Computed values

Ta₃Nb₂Mo₂ [R3̄m] by DFT (r2SCAN) → ε′(633 nm) -2.2, ε″(633 nm) 23
MoPt₆In [P4/mmm] by DFT (r2SCAN) → ε′(633 nm) 6.5, ε″(633 nm) 41
Mg8NiZn2 [C2/m] by DFT (r2SCAN) → ε′(633 nm) -25, ε″(633 nm) 24
La₂PtAl₃ [R3̄m] by DFT (r2SCAN) → ε′(633 nm) -6.4, ε″(633 nm) 23
TaNb₂Zn [P4mm] by DFT (r2SCAN) → ε′(633 nm) -4.7, ε″(633 nm) 28
Ca₂CuSn₃ [Pmm2] by DFT (r2SCAN) → ε′(633 nm) 6.7, ε″(633 nm) 23
Y₄Ag₃Au [P4/mmm] by DFT (r2SCAN) → ε′(633 nm) -3.9, ε″(633 nm) 5.9
Ta₄NiP [P4/mcc] by DFT (r2SCAN) → ε′(633 nm) 5.1, ε″(633 nm) 29
ScNbRh6 [P-6m2] by DFT (r2SCAN) → ε′(633 nm) 10, ε″(633 nm) 34
MgRh₂IrB [P4/mmm] by DFT (r2SCAN) → ε′(633 nm) 6.5, ε″(633 nm) 29
EuCuO2 [R-3m] by r2SCAN+U → ε′(633 nm) 2.9, ε″(633 nm) 1.1
CeB₂C₂ [P4/mbm] by DFT (r2SCAN) → ε′(633 nm) 2.8, ε″(633 nm) 6.5
NbW₃S₈ [Pmm2] by r2SCAN+rVV10 → ε′(633 nm) 13, ε″(633 nm) 2.9
Ba₂Ir₂InSn₃ [Cm] by DFT (r2SCAN) → ε′(633 nm) -1.2, ε″(633 nm) 13
Hf₂Zr₃Zn₃ [Immm] by DFT (r2SCAN) → ε′(633 nm) 1.8, ε″(633 nm) 23
LaRh₆Ge₄ [P6̄m2] by DFT (r2SCAN) → ε′(633 nm) 1.4, ε″(633 nm) 23